Computed values

1. Ge₂SnS₂Se [P3m1]: HSEsol calculated minimum vertical band gap 0.442 eV